DFT results

r²SCAN run on Sr2CuS3 (Immm) finished: Cu–S nearest-neighbor distance = 2.30 Å, Sr–S nearest-neighbor distance = 2.98 Å
r²SCAN run on HfZr₂N₄ (Cmcm) finished: Hf–N nearest-neighbor distance = 2.13 Å, Zr–N nearest-neighbor distance = 2.16 Å
r²SCAN run on ScMn₂Pt₃ (C2/m) finished: Mn–Pt nearest-neighbor distance = 2.67 Å, Sc–Pt nearest-neighbor distance = 2.73 Å
r2SCAN+U run on NiGaCrO₄ (Imma) finished: Ga–O nearest-neighbor distance = 1.85 Å, Cr–O nearest-neighbor distance = 1.98 Å, Ni–O nearest-neighbor distance = 2.04 Å
r²SCAN run on Ti₄Ni₃Zn (R-3m) finished: Ti–Ni nearest-neighbor distance = 2.50 Å, Ti–Zn nearest-neighbor distance = 2.67 Å
r²SCAN run on V₂W₃Cr (Cmmm) finished: W–Cr nearest-neighbor distance = 2.62 Å, V–W nearest-neighbor distance = 2.63 Å
r2SCAN+rVV10 run on Ba₂ZnN (Pnma) finished: Zn–N nearest-neighbor distance = 1.92 Å, Ba–N nearest-neighbor distance = 2.69 Å
r²SCAN run on Pd₂Pt₃Zn₂ (C2/m) finished: Pt–Zn nearest-neighbor distance = 2.64 Å, Pd–Zn nearest-neighbor distance = 2.66 Å
r²SCAN run on Tc₂MnBe₁₆ (R3m) finished: closest Be–Be contact distance = 2.06 Å, Mn–Be nearest-neighbor distance = 2.20 Å, Tc–Be nearest-neighbor distance = 2.38 Å
r²SCAN run on SrCu₄Zn₉ (I4/mcm) finished: Cu–Zn nearest-neighbor distance = 2.48 Å, closest Zn–Zn contact distance = 2.53 Å, Sr–Zn nearest-neighbor distance = 3.43 Å
r²SCAN run on Ba₂BiIr₃O₁₂ (C2/m) finished: Ir–O nearest-neighbor distance = 1.89 Å, Bi–O nearest-neighbor distance = 2.19 Å, Ba–O nearest-neighbor distance = 2.72 Å
r²SCAN run on Zr₂PdZn₆ (P-3m1) finished: Pd–Zn nearest-neighbor distance = 2.49 Å, Zr–Zn nearest-neighbor distance = 2.93 Å
r2SCAN+U run on K₃CdPu₂O₉ (Cm) finished: Pu–O nearest-neighbor distance = 1.94 Å, Cd–O nearest-neighbor distance = 2.25 Å, K–O nearest-neighbor distance = 2.95 Å
r²SCAN run on SrPd₄Sn₆ (I-42m) finished: Pd–Sn nearest-neighbor distance = 2.60 Å, Sr–Pd nearest-neighbor distance = 3.45 Å
r²SCAN run on NiAlAm₃S₇ (P6₃) finished: Al–S nearest-neighbor distance = 2.24 Å, Ni–S nearest-neighbor distance = 2.41 Å, Am–S nearest-neighbor distance = 2.79 Å
r²SCAN run on RbKZnH₄ (Cmcm) finished: Zn–H nearest-neighbor distance = 1.64 Å, K–H nearest-neighbor distance = 2.71 Å, Rb–H nearest-neighbor distance = 2.91 Å